amorphous Ta2O5, P on O's site / HSE (remark: this method failed its lab check; a learned potential made the glass) / standard deviation over sites of the +1/0 transition level above the valence band edge: 0.39 eV / standard deviation over sites of the 0/-1 transition level above the valence band edge: 0.33 eV / standard deviation over sites of the +1/-1 transition level above the valence band edge: 0.34 eV
glassy AlMgO (atomic ratio Al:Mg:O = 28.6:14.3:57.1), B atom occupying an Al site (B_Al) / HSE (remark: this method failed its lab check; a learned potential made the glass; often metastable; the carrier often lies away from the defect) / standard deviation over sites of the 0/-1 transition level above the valence band edge: 0.31 eV
amorphous Hf2Si2O5N2, Zn on Si's site / HSE (remark: this method failed its lab check in oxides; a learned potential made the glass) / standard deviation over sites of the 0/-1 transition level above the valence band edge: 0.32 eV / standard deviation over sites of the -1/-2 transition level above the valence band edge: 0.42 eV / standard deviation over sites of the 0/-2 transition level above the valence band edge: 0.36 eV
glassy SiNO (atomic ratio Si:N:O = 40:40:20), interstitial O (Oᵢ) / HSE (remark: this method failed its lab check in oxides; a learned potential made the glass; the carrier often lies away from the defect) / standard deviation over sites of the +1/0 transition level above the valence band edge: 0.65 eV
amorphous SiO2, C on Si's site / HSE (remark: this method failed its lab check; a learned potential made the glass; HSE06 spreads holes too much in silica) / standard deviation over sites of the +1/0 transition level above the valence band edge: 0.16 eV / standard deviation over sites of the -1/-2 transition level above the valence band edge: 0.67 eV / standard deviation over sites of the 0/-2 transition level above the valence band edge: 0.31 eV
glassy SrTiO (atomic ratio Sr:Ti:O = 20:20:60), F atom occupying an O site (F_O) / HSE (remark: this method failed its lab check; a learned potential made the glass) / standard deviation over sites of the +1/0 transition level above the valence band edge: 0.18 eV
glassy YO (atomic ratio Y:O = 40:60), electrons trapped by the film itself / HSE (remark: this method failed its lab check; a learned potential made the glass) / standard deviation over sites of the 0/-1 transition level above the valence band edge: 0.13 eV / standard deviation over sites of the -1/-2 transition level above the valence band edge: 0.24 eV / standard deviation over sites of the 0/-2 transition level above the valence band edge: 0.16 eV
glassy AlSiO (atomic ratio Al:Si:O = 25:12.5:62.5), Cu atom occupying an Al site (Cu_Al) / HSE (remark: this method failed its lab check; a learned potential made the glass; HSE06 spreads holes too much in silica; the carrier often lies away from the defect) / standard deviation over sites of the +1/0 transition level above the valence band edge: 0.15 eV